According to r²SCAN+rVV10 shifted to the HSE06 gap, C38H30S2 [P-1] has a calculated onset above band gap of 0.00 eV, an onset of direct absorption at 10 per μm of 1.57 eV, a direct absorption at 589 nm of 3.3 per μm and an efficiency of an ideal solar cell 0.5 μm thick by direct absorption of 26.7 %.

At the r²SCAN+rVV10 level, amorphous germanium-antimony-selenium (15 at.% Ge, 18 at.% Sb and 67 at.% Se) (remark: a learned potential made the glass; this method failed its lab check; its conductivities tend to be low) shows a Allen-Feldman thermal conductivity at 300 K of 0.143 W/(m K) and a thermal diffusivity at 300 K of 0.111 mm²/s.

At the r2SCAN level, elpasolite (dipotassium sodium aluminum hexafluoride) (at a temperature of 300 K) shows a lattice thermal conductivity of 2.0 W/(m K), an isotopically pure lattice thermal conductivity of 2.0 W/(m K), a lattice thermal conductivity in 100 nm grains of 1.7 W/(m K), a lattice thermal diffusivity of 0.74 mm²/s, an isochoric heat capacity of 2.65 MJ/(m³ K) and a heat capacity weighted anharmonic linewidth percent of frequency of 6.4.

At the r²SCAN+rVV10 level, C15H11FN2O3S [P-1] shows a nearest neighbours (O–S) of 1.43 Å.

According to r2SCAN, the (110) facet of PbAl12 [I4/mmm] has a surface energy of 0.78 J/m2.

At the PBEsol level, BiScSr2O6 [R-3] shows a volume of 13.7 Å³/atom.

According to PBEsol, CdZnO2 [P4/mmm] (under uniaxial strain of +2.4% in the [001] direction) has a lowest optical phonon at the zone centre (negative if imaginary) of -150.3 cm⁻¹.

According to LDA, Ga3PtCo2 [P4/mmm] has a density of states within about 0.2 eV of the Fermi level of 0.366 states/eV per atom.

At the r²SCAN+rVV10 level, Cs2SiCl5F [I4mm] shows an electron density of states mass of 0.65 m_e, an effective density of conduction states at 300 K of 1.3e+19 per cm³, a distance to the next conduction band of 2.06 eV, a hole mass of 2.3 m_e, a hole density of states mass of 4.2 m_e and an effective density of valence states at 300 K of 2.1e+20 per cm³.

At the r2SCAN level, AlAgCu [P21/m] shows a plasma frequency of 7.41 eV, a rms Fermi velocity of 10.7 ×10⁵ m/s, a resistivity times mean free path of 9.83 ×10⁻¹⁶ Ω m², a lowest plasma frequency of 6.75 eV, a highest plasma frequency of 7.88 eV and a resistivity times mean free path along best axis of 9.01 ×10⁻¹⁶ Ω m².

At the r2SCAN level, Cu2Pd9Sc [P4/mmm] shows a states at the Fermi level of 0.85 per eV per atom.

According to r2SCAN, Fe6NbGe6 [P6/mmm] has an electrons per atom (filled shells, Ge 4p) of 2.9 and a band centre from the Fermi level (filled shells, Ge 4p) of -4.49 eV.

At the MACE-MPA-0 (machine-learned potential) level, Nb2Si3C5 [P3m1] (remark: without LO-TO splitting) shows a highest zone-center phonon frequency of 708 cm-1.

At the r2SCAN level, ZnCuLi2F8 [Cmmm] shows a site moments (Cu) of 1.03 μB and a site moments (Zn) of 0.19 μB.

According to r2SCAN, Zr3HfP4 [P-6m2] (P-6m2 chemical order, 20% hetero-pairs) has a formation energy of -1.53 eV/atom.

At the r²SCAN+rVV10 level, TcTl2I2Cl4 [C2/m] shows a calculated least direct gap of 1.53 eV and a calculated band gap with spin-orbit coupling of 1.34 eV.